Computed values

VCu$_{4}$Au$_{5}$ (P4/mmm) was studied in DFT-r2SCAN, where its energy of formation equals -0.07 eV per atom.

The (001) surface plane of YWN$_{3}$ (Cmcm) (thickness t = 12.0 Å) was studied in DFT-HSE06, where its computed smallest direct gap equals 2.814 eV.

Within DFT-r2SCAN, CaSi$_{7}$N$_{10}$ (Pc) is found to have a switching barrier upper bound of 274 meV/atom, a polar well depth upper bound of 236 meV/atom, an ideal switching field upper bound of 139 MV/cm and a non-polar reference's energy above the crystal of 236 meV/atom.

BaIrZn2Al (P4/mmm) was studied in DFT-r2SCAN, where its electrons per atom (filled shells, Ba 5p) equals 6.0, its band centre from the Fermi level (filled shells, Ba 5p) equals -14.32 eV, its electrons per atom (filled shells, Ir 5d) equals 8.5, its band centre from the Fermi level (filled shells, Ir 5d) equals -3.17 eV, its electrons per atom (filled shells, Zn 3d) equals 10 and its band centre from the Fermi level (filled shells, Zn 3d) equals -7.25 eV.

TaNbSi (Fmmm) was studied in DFT-r2SCAN, where its absorption of a small sphere in water (400 to 700 nm) equals 11 μm²/μm³ and its absorption of a small sphere in water (700 to 1350 nm) equals 5.0 μm²/μm³.

PtAsBr (P4$_{2}$/mmc) was studied in DFT-r2SCAN, where its net moment equals 0.00 μB per atom.

Ti2In (Cmcm) was studied in PET-MAD-S 1.6 (machine-learned potential), where its lowest optical phonon at the zone centre (negative if imaginary) equals 71.51 cm⁻¹.

A Va$_{\mathrm{O}}$ center in BaAl$_{2}$Sb$_{2}$O$_{7}$ (R32) (site (-0.0, 0.59, 0.07), multiplicity 18, Wyckoff letter f) was studied in DD-RSH-CAM, where its transition level above valence band (+2/+1) equals 2.73 eV, its transition level below conduction band (+2/+1) equals 3.06 eV, its transition level above valence band (+1/0) equals 2.74 eV, its transition level below conduction band (+1/0) equals 3.05 eV, its transition level above valence band (0/-1) equals 5.49 eV and its transition level below conduction band (0/-1) equals 0.30 eV.

A Va$_{\mathrm{Zn}}$ center in stannite-type CuZn$_{2}$GaSe$_{4}$ (growth conditions giving the lowest defect formation energy) was studied in r²SCAN with HSE06 band edges (remark: further charges may be stable), where its formation energy with Fermi level in mid gap equals 0.59 eV.

Within r²SCAN+U, Li$_{3}$Mn$_{3}$Ti$_{2}$O$_{10}$ (P-1) is found to have a bulk modulus of 109 GPa.

Within DFT-r2SCAN, rock-salt TiC (Fm-3m) (at 600 K) is found to have a cubic forces at classical thermal displacements percent of harmonic of 13, a four phonon percent of heat carrying phonons scattering of 6 and a tunnelling percent of conductivity of 0.00.

Y$_{4}$SeTe$_{2}$ (R-3m) was studied in DFT-PBEsol (remark: without LO-TO splitting), where its top optical phonon equals 213 cm⁻¹.

Cr$_{3}$Co$_{2}$SiN (Fd-3m) was studied in DFT-r2SCAN, where its bulk modulus equals 200 GPa.

KTlB$_{2}$Cl$_{8}$ (R-3) was studied in r²SCAN+rVV10, where its electron mass (in the ab plane) equals 2.3 m_e and its electron mass (along c) equals 15 m_e.

Ni$_{5}$Pt$_{4}$Au (P4/mmm) was studied in DFT-r2SCAN, where its net moment equals 0.58 μB per atom.

amorphous Hf59Si41 oxynitride with 33% N was studied in r²SCAN+rVV10 (remark: a learned potential made the glass; this method failed its lab check; its conductivities tend to be low), where its Allen-Feldman thermal conductivity at 300 K equals 0.653 W/(m K) and its thermal diffusivity at 300 K equals 0.295 mm²/s.